Calculated properties

Calculations on Si$_{3}$S$_{4}$ [I$\bar{4}$m2] with r2SCAN+rVV10 yield a magnetic moment of 0.00 μB/formula unit.
Calculations on TaNbTe$_{2}$I$_{2}$ [C2/m] with r2SCAN+rVV10 yield a magnetic moment per formula unit of 0.00 μB.
With r2SCAN+U, we obtain for LuWO$_{4}$ [P$\bar{1}$] a total magnetic moment per formula unit of 0.00 μB.
With r2SCAN+rVV10, we obtain for Rb$_{4}$AgSnBi$_{2}$ [Pma2] a net magnetic moment of 0.00 μB per formula unit.
Calculations on Tm$_{3}$GeC [Cmcm] with DFT (r2SCAN) (remark: 4f moments left out; the magnetic order is undecided) yield a magnetic moment per formula unit of 1.14 μB.
Calculations on BaSrNiO$_{3}$ [C2/c] with DFT (r2SCAN) yield a total spin moment per formula unit of 0.00 μB.
Calculations on NiZrO3 [R3c] with DFT-PBEsol yield a net moment per formula unit of 0.00 μB.
With DFT (r2SCAN), we obtain for CuSe [P-3m1] a net magnetic moment of 0.00 μB/formula unit.
With DFT-PBEsol, we obtain for Co$_{5}$Hg [Cmmm] (remark: another spin order may be lower) a total spin moment per formula unit of 7.77 μB.
With DFT-PBE, we obtain for HfTiV2O8 [Cm] (remark: another spin order may be lower) a magnetic moment of 2.00 μB/formula unit.
With DFT-PBE, we obtain for LaFe9P5 [P63/mmc] a magnetic moment per formula unit of 0.00 μB.
Calculations on Hf3TiO2N4 [Ibca] with DFT (r2SCAN) yield a net magnetic moment of 0.00 μB per formula unit.
Calculations on Co$_{2}$PtNiAl$_{4}$ [Amm2] with WC (remark: another spin order may be lower) yield a net magnetic moment of 1.38 μB per formula unit.
Calculations on VF2 [Pbca] with r2SCAN+U+rVV10 yield a net magnetic moment of 0.00 μB per formula unit.
Calculations on Mg2FePN4 [Fmm2] with DFT (r2SCAN) yield a magnetic moment of 0.00 μB per formula unit.
With r2SCANh, we obtain for In$_{12}$Ga$_{11}$Ge$_{2}$P$_{23}$ [Pmm2] a total magnetic moment of 0.00 μB/formula unit.
Calculations on Ag$_{3}$GeO$_{4}$ [P$\bar{4}$3n] with DFT (r2SCAN) yield a net magnetic moment of 1.00 μB per formula unit.
Calculations on Ni$_{2}$ZrTe$_{2}$ [P$\bar{3}$m1] with DFT-PBE yield a total magnetic moment per formula unit of 0.00 μB.
With r2SCAN+rVV10, we obtain for HfGeTe [P4/nmm] a net magnetic moment of 0.00 μB per formula unit.
With hybrid DFT (HSE06), we obtain for VWO$_{5}$ [P1] (remark: another spin order may be lower) a net magnetic moment of 1.00 μB/formula unit.
With DFT (r2SCAN), we obtain for PdZn [Pnma] a net magnetic moment of 0.00 μB per formula unit.
With DFT (r2SCAN), we obtain for Mn$_{5}$Co$_{3}$As$_{2}$ [P4$_{2}$/mmc] a magnetic moment of 13.91 μB/formula unit.
With DFT (r2SCAN), we obtain for Fe$_{2}$CuGe [P4/mmm] (remark: the magnetic order is undecided) a magnetic moment per formula unit of 5.19 μB.
Calculations on TbSnAs [P$\bar{6}$m2] with DFT (LDA) (remark: another spin order may be lower) yield a total spin moment of 6.48 μB per formula unit.